Calculated properties

C10H12Cl2CuN4O2 (P-1) | r2SCAN+rVV10 | average volume per atom: 10.4 A^3/atom
A15 V3Ir (Pm-3n) | r²SCAN | B0: 257 GPa
Ag2HgSnSe2S2 (Fmm2), p-type transport | r2SCAN + SOC (remark: The undoped crystal's own electrons and holes change the coefficient by 10 μV/K or more up to 10¹⁹ per cm³ at 300 K, up to 10²⁰ at 600 K and up to 10²⁰ at 900 K, and the second set's often at heavier doping and lower temperature too. Those values, of which some even have their sign reversed, hang on the gap, and on giving electrons and holes the same relaxation time. r2SCAN usually makes a gap too narrow. HSE06 gives these bands a gap of 0.59 eV) | peak τ-scaled power factor σS²/τ at 300 K: 19 ×10¹⁰ W/(m K² s) | peak τ-scaled power factor σS²/τ at 600 K: 46 ×10¹⁰ W/(m K² s) | peak τ-scaled power factor σS²/τ at 900 K: 68 ×10¹⁰ W/(m K² s)
SeS2 (P1) | r2SCAN+rVV10 | first-order pressure coefficient of the electronic gap: -113 meV/GPa | calculated derivative of the band gap with respect to ln V: 1.15 eV | calculated volume deformation potential of the minimum direct band gap: 0.41 eV | bulk modulus B: 10.2 GPa
TiRhAu4 (Cm) | r²SCAN | elastic modulus c46: -17.4 GPa
Sm3Os4Ge13(100) (Pm-3n) | r²SCAN | surface formation energy: 1.25 J m⁻²
NaSmSe2 (R-3m), Zr_Sm | r2SCAN+rVV10 with HSE06 band edges (remark: further charges may be stable; 4f levels left out) | transition level ε(+1/0) measured from the VBM: 2.04 eV | transition level ε(+1/0) measured down from the CBM: 0.50 eV
AgBS2 (C2/c) | r2SCAN+rVV10 | B0: 36 GPa